orthorhombic Al2Te2Se (Imm2, No. 44) was studied in r2SCAN+rVV10, where its V/N equals 29.9 Å³ per atom. TiPt3Ga (C2/c) was studied in DFT-r2SCAN, where its lightness in the CIE L*a*b* color space equals 79, its CIE 1976 a* coordinate equals 1, its b* equals 1 and its C* equals 2. Within r2SCAN+rVV10, monoclinic MnRuSb6 (C2/m, No. 12) is found to have a formation energy from the elements of -0.16 eV per atom. Within DFT-r2SCAN, monoclinic Ti3TaMn (C2/m, No. 12) is found to have a 400–700 nm absorption cross section per volume of a sphere in water in the small-particle limit of 10 μm²/μm³ and a 700–1350 nm absorption cross section per volume of a sphere in water in the small-particle limit of 4.3 μm²/μm³. Al on B's site next to C on N's site in h-BN (P63/mmc) was studied in PBE0, where its charge-state transition level (1+/0) referenced to the VBM equals 1.21 eV and its charge-state transition level (0/1-) referenced to the VBM equals 2.94 eV. GeTe3 (P4/mmm) was studied in DFT-r2SCAN (remark: doubtful), where its mean density of states in a window of roughly ±0.2 eV centred on E_F equals 0.377 states/eV per atom and its average Fermi velocity equals 11.27 10⁵ m/s. Within DFT-r2SCAN, Ti4Cr2Zn3C3 (C2/c) is found to have a mean Bader basin volume V_Bader of Ti of 9.8 Å^3, a mean Bader basin volume V_Bader of Cr of 10.7 Å^3, a mean Bader basin volume V_Bader of Zn of 18.9 Å^3 and a mean Bader basin volume V_Bader of C of 11.7 Å^3. Within DFT-r2SCAN, MgRhIrIn (F-43m) is found to have a Fermi-level density of states g(E_F) in the presence of SOC of 0.30 per eV per atom. Within DFT-r2SCAN, hexagonal V4GaSnN2 (P-6m2, No. 187) is found to have a rigidity modulus of 68.6 GPa, a Young's modulus of 173 GPa, a Poisson coefficient of 0.26, a mass density of 6.80 g/cc, a bulk modulus of elasticity of 121 GPa and a universal elastic anisotropy index of 0.18. Within DFT-r2SCAN, rhombohedral NaLi2CuF6 (R3, No. 146) is found to have an electric field gradient (EFG) V_zz at sodium nuclei of 0.34 ×10²¹ V/m², an asymmetry parameter of the electric field gradient at Na of 0.00, an absolute value of the nuclear quadrupole coupling constant of sodium of 0.851 MHz, a position of the highest-frequency peak in the sodium NQR spectrum of 0.426 MHz, an electric field gradient (EFG) V_zz at copper nuclei of 0.168 ×10²¹ V/m² and an asymmetry parameter of the electric field gradient at Cu of 0.00. orthorhombic BaAg4Se3 (Cmcm, No. 63) was studied in DFT-r2SCAN, where its strongest IR peak position equals 84 cm-1, its highest infrared intensity among the vibrational modes equals 287 km/mol, its total infrared absorption intensity equals 1160 km/mol and its max. polar LO freq. equals 196 cm-1. tetragonal Y5AlTe4 (I4/m, No. 87) was studied in r2SCAN+rVV10, where its bulk modulus B equals 62 GPa. tetragonal MnPd2Pt5 (I4/mmm, No. 139) was studied in DFT-r2SCAN, where its ρλ product along the least favorable axis equals 12.2 ×10⁻¹⁶ Ω m² and its transport spin polarisation equals 15 %. Within DFT-r2SCAN, orthorhombic CaLaInSn (Pmmm, No. 47) is found to have a Fermi-level density of states g(E_F) in the presence of SOC of 0.41 per eV per atom. Within DFT-HSE06, the point defect V_La in orthorhombic LaYO3 is found to have a charge-state transition level (1+/1-) referenced to the VBM of 1.37 eV and a charge-state transition level (1+/1-) under the CBM of 4.96 eV. Within DFT-r2SCAN, gamma-CuMoO4 (P-1, No. 2) is found to have a CBM effective mass of 5.40 m_0. Within r2SCAN with HSE06 band edges, the point defect Sr_Ag in triclinic Ag6Mo10O33 (P-1, No. 2) (2i site at (0.16, 0.48, 0.21)) (remark: further charges may be stable) is found to have a charge-state transition level (1+/0) referenced to the VBM of 2.42 eV and a charge-state transition level (1+/0) under the CBM of 0.70 eV. AgH3C5O3S (P-1) was studied in DFT-r2SCAN, where its strongest IR peak position equals 1194 cm-1, its highest infrared intensity among the vibrational modes equals 686 km/mol, its total infrared absorption intensity equals 3086 km/mol and its max. polar LO freq. equals 3240 cm-1. Within HSE06+BSE, Sr2LiO2Br (R-3m) is found to have an E_b^exc of the direct-exciton ground state of 0.784 eV, an energy of the lowest optically active exciton of 4.041 eV and a n at 589 nm including e–h interaction of 1.933. orthorhombic BiInSe3 (Pnma, No. 62) was studied in r2SCAN shifted to the HSE06 gap + SOC, where its n(0) equals 3.44, its high-frequency dielectric constant equals 11.8, its optical constant n at 589 nm equals 4.45, its long-wavelength Δn equals 0.244, its birefringence Δn at 589 nm equals 0.377 and its energy at which direct absorption first reaches 1 per micrometre equals 1.56 eV. monoclinic ordered In0.25Al0.75N(001) surface (Cm, No. 8) (In termination above N, from the bulk band edges) was studied in DFT-HSE06, where its conduction band minimum below the vacuum level equals 1.30 eV. Within DFT-r2SCAN, crystalline IrRu in contact with amorphous ZrO2, interfacial oxygen 4.5 nm⁻² (remark: a learned potential made the glass) is found to have a separated-electrode WF of 5.985 eV and an unrelaxed work of separation of 1.675 J/m^2. Within DFT-r2SCAN, rhombohedral ScTa3Fe8 (R3m, No. 160) is found to have a magnetic moment per atom of 1.28 μB per atom. orthorhombic ordered Sn0.4Si0.1Ge0.5 (Imm2, No. 44) (biaxial ε_∥ = -3%, (010) plane) was studied in DFT-r2SCAN, where its a equals 4.109 Å, its unit cell dimension b equals 4.343 Å, its lattice parameter c equals 29.30 Å, its mass density equals 5.502 g/cc, its mean nearest-neighbor separation equals 2.525 Å and its minimum first-shell distance around Si equals 2.427 Å.